Calculated properties

HSE06 run on FeCl3F4 [P-1] finished: calculated band gap Eg = 0.00 eV
r²SCAN run on Al3Ni4Si [R3] finished: unscreened free-electron (Drude) plasma energy = 4.13 eV, minimum Drude plasma frequency over polarization directions = 4.05 eV, lowest plasmon frequency = 19.70 eV, solar absorptivity of the opaque material = 48 %, daylight transmittance of a 10 nm film = 22 %, width of the hyperbolic frequency range = 0.00 eV
HSE06 run on Sr2ScSnO6 [Fm-3m] finished: calculated energy gap for one spin direction = 6.36 eV
SOGGA run on Sn2Pb11Si [R3m] finished: density of states N(E) averaged over approximately EF ± 0.4 eV = 0.288 states/eV per atom
r2SCAN+U+SOC run on NiLi2O3 [C2/m], electron carriers finished: maximum power factor per unit relaxation time (PF/τ) at 300 K = 13 ×10¹⁰ W/(m K² s), maximum power factor per unit relaxation time (PF/τ) at 600 K = 36 ×10¹⁰ W/(m K² s), maximum power factor per unit relaxation time (PF/τ) at 900 K = 47 ×10¹⁰ W/(m K² s)
r2SCAN+rVV10 run on NOBrF4 [I4cm] finished: mh* (ab plane) = 9.1 m0, hole effective mass along the c axis = 19 m0
r²SCAN run on AlGaO3 [R32] finished: phononic thermal conductivity κph parallel to the crystallographic a axis at 300 K from the BTE at the r2SCAN level = 14.28 W/m·K, phonon thermal conductivity along b at 300 K from r²SCAN Boltzmann transport calculations = 14.28 W/m·K, phonon thermal conductivity along the c axis at 300 K from r2SCAN Boltzmann transport calculations = 15.73 W/m·K, mean free path above which phonons carry half of the heat at 300 K (Boltzmann transport, r²SCAN) = 63.3 nm, isotopically pure average lattice thermal conductivity at 300 K (r2SCAN, BTE) = 14.87 W/m·K, τ_4ph⁻¹/τ_tot⁻¹ for heat-carrying modes (r2SCAN-BTE, T = 300 K) = 3.0 %
HSE06 run on Na2Sc2RuO6 [C2/m] finished: calculated smallest direct gap = 2.33 eV
HSE06+SOC run on In2P2O7 [P21/c], valence-band holes (remark: The holes are so heavy that they may hop rather than move in bands, which the calculation assumes) finished: maximum power factor per unit relaxation time (PF/τ) at 300 K = 6.5 ×10¹⁰ W/(m K² s), maximum power factor per unit relaxation time (PF/τ) at 600 K = 10 ×10¹⁰ W/(m K² s), maximum power factor per unit relaxation time (PF/τ) at 900 K = 12 ×10¹⁰ W/(m K² s)
r2SCAN+rVV10 run on In2TmLiCl6 [P21/c] (remark: 4f levels left out) finished: calculated band gap Eg = 3.69 eV
r2SCAN+rVV10 run on K2NaCdBr5 [Cmc21] finished: formation energy per atom = -1.62 eV atom⁻¹
r²SCAN run on NbAu2BaS4 [Cm] finished: D_calc = 6.42 g/cm³, formation energy with respect to competing phases = 41 meV atom⁻¹, cohesive energy of the solid = 4.50 eV atom⁻¹, density of states at the Fermi energy = 0.13 per eV per atom
r²SCAN run on monoclinic hafnium oxide, (C_O–C_O) defect complex (remark: C_O–C_O(+6) may not be converged; C_O–C_O(+4) has rearranged away from the named sites; a level of C_O–C_O may be missing) finished: trap level Et − Ev (6+/4+) = 1.00 eV
r2SCAN+rVV10 run on Sr4P [Pm-3m] finished: reflectivity at 450 nm = 39 %, reflectivity at 550 nm = 34 %, reflectivity at 633 nm = 29 %, reflectivity at 650 nm = 29 %
r2SCAN+rVV10 run on CrBi3Se6 [P21/m] finished: a-axis hole mass mh,a = 0.56 m0, b-axis hole mass mh,b = 1.1 m0
r²SCAN run on W9Nb [P2/m] finished: D_calc = 18.05 g/cm³, formation energy with respect to competing phases = 6 meV atom⁻¹, cohesive energy of the solid = 7.84 eV atom⁻¹, density of states at the Fermi energy = 0.36 per eV per atom
LDA run on AgPd3Ca2 [R-3m] finished: formation energy per atom = -0.64 eV atom⁻¹
LDA run on AgAlGeS4 [I-4] (remark: without LO-TO splitting) finished: highest Γ-point phonon frequency = 446 cm-1
r²SCAN run on Hf5Te4 [I4/m], at 600 K (remark: metallic, and in good metals electrons carry most of the heat; by PBEsol, their part is 12 W/(m K) at 300 K; the lattice part leaves out scattering by electrons, so may be too high) finished: κL along a in a single 100 nm grain = 1.2 W/m·K, grain-interior phonon thermal conductivity parallel to b at 100 nm grain size = 1.2 W/m·K, κL along c in a single 100 nm grain = 1.9 W/m·K
r2SCAN+rVV10 run on ZnNiLa2O6 [C2/m] finished: calculated largest energy gap near the Fermi level = 1.160 eV, calculated energy separation between the highest filled and lowest empty states = 1.160 eV
HSE06 run on Al2ZnSc3 [P4/mmm], (110)-plane biaxial strain: -1.5% finished: wavenumber of the lowest-lying optical phonon at the Brillouin zone centre (negative if imaginary) = 124.5 cm-1
r²SCAN run on barium pyroborate (Ba2B2O5) [P21/c] finished: magnetic moment per atom = 0.00 μB per atom
r2SCAN+U run on NbCoMg30O32 [P4/mmm] finished: ⟨q_Bader⟩(Mg) = 1.74 e, ⟨q_Bader⟩(Co) = 0.69 e, ⟨q_Bader⟩(Nb) = 1.92 e, ⟨q_Bader⟩(O) = -1.72 e
r2SCAN+rVV10 run on orthorhombic Pd2B(110) on top of tetragonal AlGaAs2(100) [zincblende (110)] (remark: this method failed a lab check: work of separation) finished: work of interfacial separation = 1.60 J m⁻²
HSE06 run on PbNbTiHf [P4mm] finished: wavenumber of the lowest-lying optical phonon at the Brillouin zone centre (negative if imaginary) = 98.86 cm-1
r²SCAN run on Pt5CeSb [P-1] finished: K = 175 GPa
HSE06+SOC run on ZrHf3O8 [P-1], valence-band holes finished: S at carrier concentration 1e+18 cm⁻³ and T = 300 K = 678 uV/K, S at carrier concentration 1e+19 cm⁻³ and T = 300 K = 480 uV/K, S at carrier concentration 1e+20 cm⁻³ and T = 300 K = 287 uV/K, S at carrier concentration 1e+21 cm⁻³ and T = 300 K = 110 uV/K
r2SCAN+SOC run on NbRuP [Pnma], electrons (remark: The undoped crystal's own electrons and holes change the coefficient by 10 μV/K or more up to 10²¹ per cm³ at 300 K, up to 10²¹ at 600 K and up to 10²¹ at 900 K, and the second set's often at heavier doping and lower temperature too. Those values hang on the overlap, and on giving electrons and holes the same relaxation time. r2SCAN can close a real gap. HSE06 gives these bands no gap) finished: S at carrier concentration 1e+18 cm⁻³ and T = 300 K = -4 uV/K, S at carrier concentration 1e+19 cm⁻³ and T = 300 K = -4 uV/K, S at carrier concentration 1e+20 cm⁻³ and T = 300 K = -4 uV/K, S at carrier concentration 1e+21 cm⁻³ and T = 300 K = -8 uV/K
r²SCAN run on LaAg6F12 [R-3] finished: energy above the convex hull = 79 meV atom⁻¹, cohesive energy of the solid = 3.54 eV atom⁻¹, D_calc = 5.59 g/cm³
r2SCAN+U run on bismuth ferrite (BiFeO3) [Pm] (remark: elastically unstable) finished: 44 component of the elastic stiffness tensor in Voigt notation = 2.1 GPa, 55 component of the elastic stiffness tensor in Voigt notation = 48.5 GPa, 66 component of the elastic stiffness tensor in Voigt notation = 85.5 GPa, 15 component of the elastic stiffness tensor in Voigt notation = 29.5 GPa, 25 component of the elastic stiffness tensor in Voigt notation = 9.2 GPa, 35 component of the elastic stiffness tensor in Voigt notation = 25.8 GPa
r²SCAN run on Cu2SrGeSe4 [Ama2] finished: G = 25.1 GPa, modulus of elasticity = 63.9 GPa, Poisson coefficient = 0.27, D_calc = 5.24 g/cm³, K = 45.8 GPa, universal elastic anisotropy index = 0.25; vs measured: density 5.279 g/cm³ (orthorhombic, single crystal, from X-ray cell)
r2SCAN+rVV10 shifted to the HSE06 gap run on ZrHg3S2Cl6 [P-3m1] finished: n(E ⊥ c) at 589 nm = 2.18, c-axis refractive index at 589 nm = 2.11